* BaUSi₂O₈ (Cmcm): DFT (r2SCAN) unit cell volume (Z = 4) 715.7 Å³
* LiGeTaO₅ (Cc): DFT (r2SCAN) unit cell volume 401.3 Å³, number of atoms in the cell 32, volume per atom 12.54 Å³
* Pb₂TiSnO₆ (Pmm2): DFT (r2SCAN) unit cell volume (10 atoms) 131.2 Å³, volume per atom 13.12 Å³
* rock-salt columbium carbide (Fm-3m): DFT (r2SCAN) unit-cell volume 90.02 Å³, number of formula units Z 4
* TlCuCrCl6 (C2): r2SCAN+U+rVV10 volume of the conventional unit cell (Z = 2) 463.3 Å³
* TaBiO5 (P4/n): optB88-vdW unit-cell volume 195.9 Å³, number of atoms in the cell 14
* Sn2OF2 (P21/m): r2SCAN+rVV10 unit cell volume 163.0 Å³, number of formula units Z 2
* AgCuAl₂Se₄ (Amm2): DFT (PBEsol) cell volume (Z = 2) 362.1 Å³
* Mg₄NiGa (I422): vdW-DF3-opt1 cell volume V (12 atoms) 215.1 Å³
* Gd₂AgPtAl₈Ge₄ (C2/m): DFT (PBEsol) cell volume V 624.1 Å³, number of atoms in the cell 32
* CaSiP2 (I-42d): DFT (r2SCAN) conventional cell volume 345.8 Å³, number of formula units Z 4
* La₂TiBiO₆ (P4/mmm): DFT (PBEsol) volume of the conventional unit cell 145.5 Å³, number of formula units Z 1, volume per atom 14.55 Å³
* HgSn2Br4 (Cc): r2SCAN+rVV10 volume of the unit cell 957.9 Å³, number of atoms in the cell 28, volume per atom 34.21 Å³
* Ta₂NbWC₂ (P3m1): DFT (r2SCAN) conventional cell volume (6 atoms) 81.05 Å³
* VCoAs (P4/nmm): PET-OMat-S (machine-learned potential) unit cell volume 79.98 Å³, number of formula units Z 2, volume per atom 13.33 Å³
* Sr₃Fe₂TeO₉ (P-3c1): DFT (r2SCAN) conventional cell volume 369.9 Å³, number of atoms in the cell 30
* Ag₂CuSn (Pmmm): BEEF-vdW conventional cell volume 74.15 Å³, number of formula units Z 1
* pyrite-type platinum diantimonide: BLYP volume of the unit cell 301.8 Å³, number of atoms in the cell 12
* Gd₃RuRh₄ (Cmcm): PBE+U unit-cell volume 615.7 Å³, number of atoms in the cell 32
* GdSiO (R-3m): DFT (PBEsol) unit cell volume (hexagonal axes) 312.9 Å³, number of atoms in the cell 18
* Ca7Ag2Au2 (Imm2): DFT (r2SCAN) volume of the unit cell 650.5 Å³, number of formula units Z 2
* Hg3Se2Te (P3m1): PET-OMAD-S (machine-learned potential) volume of the unit cell 368.9 Å³, number of formula units Z 2
* titanium(IV) oxide (P3₂21): DFT (PBEsol) volume of the conventional unit cell 176.7 Å³, number of atoms in the cell 9, volume per atom 19.63 Å³
* NbTaW₂Si₂ (Fmm2): MS-B86bl volume of the unit cell 363.9 Å³, number of atoms in the cell 24